1. Co₃(BO₃)₂ kotoite, absolute temperature 600 K: r2SCAN+U intragrain lattice thermal conductivity along a for a grain size of 100 nm 3.1 W/(m·K), lattice contribution to the thermal conductivity along b within one grain of size 100 nm 3.0 W/(m·K), intragranular κ_lat along the c axis (grain size 100 nm) 2.6 W/(m·K)
2. NaHoS2 (R-3m), at 300 K: DFT (r2SCAN) intragrain lattice thermal conductivity along a for a grain size of 100 nm 4.1 W/(m·K), lattice contribution to the thermal conductivity along b within one grain of size 100 nm 4.1 W/(m·K), intragranular κ_lat along the c axis (grain size 100 nm) 1.1 W/(m·K)
3. Ba₄HfS₆ (barium hafnium sulfide) (R3̄c, no. 167), absolute temperature 600 K: r2SCAN+rVV10 intragrain lattice thermal conductivity along a for a grain size of 100 nm 0.71 W/(m·K), lattice contribution to the thermal conductivity along b within one grain of size 100 nm 0.71 W/(m·K), intragranular κ_lat along the c axis (grain size 100 nm) 0.94 W/(m·K)
4. MnGa₂S₄ (manganese gallium sulfide) (I4̄, no. 82), absolute temperature 600 K: DFT (r2SCAN) intragrain lattice thermal conductivity along a for a grain size of 100 nm 2.7 W/(m·K), lattice contribution to the thermal conductivity along b within one grain of size 100 nm 2.7 W/(m·K), intragranular κ_lat along the c axis (grain size 100 nm) 4.0 W/(m·K)
5. weberite-type Na₂Te₂O₇, absolute temperature 300 K: DFT (r2SCAN) intragrain lattice thermal conductivity along a for a grain size of 100 nm 2.3 W/(m·K), lattice contribution to the thermal conductivity along b within one grain of size 100 nm 2.7 W/(m·K), intragranular κ_lat along the c axis (grain size 100 nm) 2.1 W/(m·K)
6. La3AgSnS7 (P63), at 600 K: DFT (r2SCAN) intragrain lattice thermal conductivity along a for a grain size of 100 nm 0.65 W/(m·K), lattice contribution to the thermal conductivity along b within one grain of size 100 nm 0.65 W/(m·K), intragranular κ_lat along the c axis (grain size 100 nm) 1.0 W/(m·K)
7. Ba2CaB6O12 (R-3), at 300 K: DFT (r2SCAN) intragrain lattice thermal conductivity along a for a grain size of 100 nm 1.8 W/(m·K), lattice contribution to the thermal conductivity along b within one grain of size 100 nm 1.8 W/(m·K), intragranular κ_lat along the c axis (grain size 100 nm) 1.2 W/(m·K)
8. Er₂OS₂ (P2₁/c, no. 14), absolute temperature 300 K: DFT (r2SCAN) intragrain lattice thermal conductivity along a for a grain size of 100 nm 2.2 W/(m·K), lattice contribution to the thermal conductivity along b within one grain of size 100 nm 2.8 W/(m·K), intragranular κ_lat along the c axis (grain size 100 nm) 2.5 W/(m·K)
9. SrLaCoO₄ (strontium lanthanum cobalt oxide) (I4mm, no. 107), absolute temperature 300 K: r2SCAN+U intragrain lattice thermal conductivity along a for a grain size of 100 nm 5.2 W/(m·K), lattice contribution to the thermal conductivity along b within one grain of size 100 nm 5.2 W/(m·K), intragranular κ_lat along the c axis (grain size 100 nm) 4.0 W/(m·K)
10. Cs2LiVO4 (Cmc21), at 300 K: DFT (r2SCAN) intragrain lattice thermal conductivity along a for a grain size of 100 nm 1.3 W/(m·K), lattice contribution to the thermal conductivity along b within one grain of size 100 nm 0.58 W/(m·K), intragranular κ_lat along the c axis (grain size 100 nm) 0.87 W/(m·K)
11. Cs₃NbSe₄ (cesium niobium selenide) (Pnma, no. 62), absolute temperature 300 K: r2SCAN+rVV10 intragrain lattice thermal conductivity along a for a grain size of 100 nm 0.21 W/(m·K), lattice contribution to the thermal conductivity along b within one grain of size 100 nm 0.26 W/(m·K), intragranular κ_lat along the c axis (grain size 100 nm) 0.21 W/(m·K)
12. SrLaMgRuO6 (Pc), at 600 K: DFT (r2SCAN) intragrain lattice thermal conductivity along a for a grain size of 100 nm 1.7 W/(m·K), lattice contribution to the thermal conductivity along b within one grain of size 100 nm 1.6 W/(m·K), intragranular κ_lat along the c axis (grain size 100 nm) 1.7 W/(m·K)